Simulation summary

Crystal	Space group	Theory	Result
Y2GaSi3	Imm2	r2SCAN meta-GGA	E_hull 42 meV/atom; atomisation energy per atom 4.83 eV atom⁻¹; electronic density of states at the Fermi level N(EF) 0.34 per eV per atom; unrenormalized Sommerfeld coefficient γ0 4.86 mJ/(mol K²); density 4.71 g/cm³
orthorhombic Pd₂PtGe₂	Cmc2₁	r2SCAN meta-GGA	E_hull 94 meV/atom; atomisation energy per atom 4.74 eV atom⁻¹; electronic density of states at the Fermi level N(EF) 0.30 per eV per atom; unrenormalized Sommerfeld coefficient γ0 3.55 mJ/(mol K²); density 11.5 g/cm³; spin-orbit-corrected formation energy per atom -0.391 eV atom⁻¹
MnNi4Al3	R-3m	r2SCAN meta-GGA	E_hull 10 meV/atom; atomisation energy per atom 4.66 eV atom⁻¹; electronic density of states at the Fermi level N(EF) 0.55 per eV per atom; unrenormalized Sommerfeld coefficient γ0 10.40 mJ/(mol K²); density 6.49 g/cm³
Ca3GaO	Pm-3m	r2SCAN meta-GGA	E_hull 14 meV/atom; atomisation energy per atom 3.90 eV atom⁻¹; electronic density of states at the Fermi level N(EF) 0.31 per eV per atom; unrenormalized Sommerfeld coefficient γ0 3.65 mJ/(mol K²); density 3.15 g/cm³